Cs2SrV4O12 in P4/mmm by DFT-r2SCAN -> molar heat capacity at constant volume at 50 K 114 J/(mol K), molar heat capacity at constant volume at 100 K 207 J/(mol K), molar heat capacity at constant volume at 200 K 306 J/(mol K), molar heat capacity at constant volume at 298 K 359 J/(mol K), molar heat capacity at constant volume at 600 K 431 J/(mol K), molar heat capacity at constant volume at 1000 K 456 J/(mol K)
ScMn6Sn4Ge2 in #191 by DFT-r2SCAN -> energy above the convex hull 13 meV per atom, cohesive energy E_c 3.61 eV/atom, DOS(E_F) 0.55 per eV per atom, unrenormalized Sommerfeld coefficient γ_0 17.0 mJ/(mol K²), density 7.34 g/cm3, formation energy with SOC -0.211 eV/atom